DFT results

With HSE06 + spin-orbit coupling, we obtain for holes in wulfenite (PbMoO4) in I41/a a Seebeck coefficient at 600 K (doping 1e+18 per cm³) of 755 μV/K, a Seebeck coefficient at 600 K (doping 1e+19 per cm³) of 557 μV/K, a Seebeck coefficient at 600 K (doping 1e+20 per cm³) of 359 μV/K and a Seebeck coefficient at 600 K (doping 1e+21 per cm³) of 166 μV/K. With r2SCAN + spin-orbit coupling, we obtain for holes in NY in #194 a Seebeck coefficient at 600 K (doping 1e+18 per cm³) of 522 μV/K, a Seebeck coefficient at 600 K (doping 1e+19 per cm³) of 327 μV/K, a Seebeck coefficient at 600 K (doping 1e+20 per cm³) of 155 μV/K and a Seebeck coefficient at 600 K (doping 1e+21 per cm³) of 75 μV/K. With r2SCAN + spin-orbit coupling, we obtain for holes in AuO₄P in #15 a Seebeck coefficient at 600 K (doping 1e+18 per cm³) of 811 μV/K, a Seebeck coefficient at 600 K (doping 1e+19 per cm³) of 612 μV/K, a Seebeck coefficient at 600 K (doping 1e+20 per cm³) of 414 μV/K and a Seebeck coefficient at 600 K (doping 1e+21 per cm³) of 214 μV/K. Calculations on holes in BaZrO3 in I4/mcm with HSE06 + spin-orbit coupling yield a Seebeck coefficient at 600 K (doping 1e+18 per cm³) of 813 μV/K, a Seebeck coefficient at 600 K (doping 1e+19 per cm³) of 615 μV/K, a Seebeck coefficient at 600 K (doping 1e+20 per cm³) of 417 μV/K and a Seebeck coefficient at 600 K (doping 1e+21 per cm³) of 221 μV/K. With r2SCAN + spin-orbit coupling, we obtain for holes in γ-AgMgSb (remark: The undoped crystal's own electrons and holes change the coefficient by 10 μV/K or more up to 10²¹ per cm³ at 300 K, up to 10²¹ at 600 K and up to 10²¹ at 900 K, and the second set's often at heavier doping and lower temperature too. Those values hang on the overlap, and on giving electrons and holes the same relaxation time. r2SCAN can close a real gap. HSE06 gives these bands no gap) a Seebeck coefficient at 600 K (doping 1e+18 per cm³) of 0 μV/K, a Seebeck coefficient at 600 K (doping 1e+19 per cm³) of 0 μV/K, a Seebeck coefficient at 600 K (doping 1e+20 per cm³) of 2 μV/K and a Seebeck coefficient at 600 K (doping 1e+21 per cm³) of 16 μV/K. Calculations on holes in As₂Ge in #55 with HSE06 + spin-orbit coupling yield a Seebeck coefficient at 600 K (doping 1e+18 per cm³) of 617 μV/K, a Seebeck coefficient at 600 K (doping 1e+19 per cm³) of 420 μV/K, a Seebeck coefficient at 600 K (doping 1e+20 per cm³) of 228 μV/K and a Seebeck coefficient at 600 K (doping 1e+21 per cm³) of 55 μV/K. Calculations on electrons in CuLaSi in #194 with r2SCAN + spin-orbit coupling (remark: The undoped crystal's own electrons and holes change the coefficient by 10 μV/K or more up to 10²¹ per cm³ at 300 K, up to 10²¹ at 600 K and up to 10²¹ at 900 K, and the second set's often at heavier doping and lower temperature too. Those values hang on the overlap, and on giving electrons and holes the same relaxation time. r2SCAN can close a real gap. HSE06 gives these bands no gap) yield a Seebeck coefficient at 600 K (doping 1e+20 per cm³) of -17 μV/K and a Seebeck coefficient at 600 K (doping 1e+21 per cm³) of -21 μV/K. With r2SCAN + spin-orbit coupling, we obtain for electrons in BaZnBi2 in I4/mmm (remark: The undoped crystal's own electrons and holes change the coefficient by 10 μV/K or more up to 10²⁰ per cm³ at 300 K, up to 10²¹ at 600 K and up to 10²¹ at 900 K, and the second set's often at heavier doping and lower temperature too. Those values, of which some even have their sign reversed, hang on the overlap, and on giving electrons and holes the same relaxation time. r2SCAN can close a real gap. HSE06 gives these bands no gap) a Seebeck coefficient at 600 K (doping 1e+18 per cm³) of 1 μV/K, a Seebeck coefficient at 600 K (doping 1e+19 per cm³) of -1 μV/K, a Seebeck coefficient at 600 K (doping 1e+20 per cm³) of -15 μV/K and a Seebeck coefficient at 600 K (doping 1e+21 per cm³) of -77 μV/K. With r2SCAN + spin-orbit coupling, we obtain for holes in B₂NbO₆Rb in #31 a Seebeck coefficient at 600 K (doping 1e+18 per cm³) of 769 μV/K, a Seebeck coefficient at 600 K (doping 1e+19 per cm³) of 570 μV/K, a Seebeck coefficient at 600 K (doping 1e+20 per cm³) of 372 μV/K and a Seebeck coefficient at 600 K (doping 1e+21 per cm³) of 172 μV/K. With HSE06 + spin-orbit coupling, we obtain for electrons in ordered MoSe₁.₅S₀.₅ in #156 a Seebeck coefficient at 600 K (doping 1e+18 per cm³) of -624 μV/K, a Seebeck coefficient at 600 K (doping 1e+19 per cm³) of -427 μV/K, a Seebeck coefficient at 600 K (doping 1e+20 per cm³) of -238 μV/K and a Seebeck coefficient at 600 K (doping 1e+21 per cm³) of -104 μV/K. With HSE06 + spin-orbit coupling, we obtain for electrons in Li₂O in #136 a Seebeck coefficient at 600 K (doping 1e+18 per cm³) of -576 μV/K, a Seebeck coefficient at 600 K (doping 1e+19 per cm³) of -379 μV/K, a Seebeck coefficient at 600 K (doping 1e+20 per cm³) of -192 μV/K and a Seebeck coefficient at 600 K (doping 1e+21 per cm³) of -59 μV/K. Calculations on holes in ordered Hg₀.₂Cd₀.₈Te in #160 with HSE06 + spin-orbit coupling yield a Seebeck coefficient at 600 K (doping 1e+18 per cm³) of 503 μV/K, a Seebeck coefficient at 600 K (doping 1e+19 per cm³) of 308 μV/K, a Seebeck coefficient at 600 K (doping 1e+20 per cm³) of 135 μV/K and a Seebeck coefficient at 600 K (doping 1e+21 per cm³) of 55 μV/K. Calculations on electrons in BF₅Li₂ in #141 with HSE06 + spin-orbit coupling yield a Seebeck coefficient at 600 K (doping 1e+18 per cm³) of -539 μV/K, a Seebeck coefficient at 600 K (doping 1e+19 per cm³) of -342 μV/K, a Seebeck coefficient at 600 K (doping 1e+20 per cm³) of -159 μV/K and a Seebeck coefficient at 600 K (doping 1e+21 per cm³) of -44 μV/K. Calculations on electrons in Ag2HgGeS4 in Pc with HSE06 + spin-orbit coupling yield a Seebeck coefficient at 600 K (doping 1e+18 per cm³) of -358 μV/K, a Seebeck coefficient at 600 K (doping 1e+19 per cm³) of -174 μV/K and a Seebeck coefficient at 600 K (doping 1e+20 per cm³) of -55 μV/K. Calculations on holes in ordered HgSe₀.₅S₀.₅ in #122 with r2SCAN + spin-orbit coupling (remark: The undoped crystal's own electrons and holes change the coefficient by 10 μV/K or more up to 10¹⁹ per cm³ at 300 K, up to 10²⁰ at 600 K and up to 10²⁰ at 900 K, and the second set's often at heavier doping and lower temperature too. Those values, of which some even have their sign reversed, hang on the gap, and on giving electrons and holes the same relaxation time. r2SCAN can close a real gap. HSE06 gives these bands a gap of 0.01 eV) yield a Seebeck coefficient at 600 K (doping 1e+18 per cm³) of -34 μV/K, a Seebeck coefficient at 600 K (doping 1e+19 per cm³) of 16 μV/K, a Seebeck coefficient at 600 K (doping 1e+20 per cm³) of 204 μV/K and a Seebeck coefficient at 600 K (doping 1e+21 per cm³) of 96 μV/K. Calculations on electrons in AgAsGa₂Se₂ in #119 with r2SCAN + spin-orbit coupling (remark: The undoped crystal's own electrons and holes change the coefficient by 10 μV/K or more up to 10¹⁸ per cm³ at 600 K and up to 10¹⁸ at 900 K, and the second set's often at heavier doping and lower temperature too. Those values hang on the gap, and on giving electrons and holes the same relaxation time. r2SCAN usually makes a gap too narrow. HSE06 gives these bands a gap of 0.84 eV) yield a Seebeck coefficient at 600 K (doping 1e+18 per cm³) of -243 μV/K and a Seebeck coefficient at 600 K (doping 1e+19 per cm³) of -112 μV/K.